First-principles data

When NiO (Pm-3m) is calculated with SevenNet-0 (machine-learned potential) (remark: not the ground state), the unit-cell volume is 17.17 Å³, the number of formula units Z is 1 and the volume per atom is 8.585 Å³.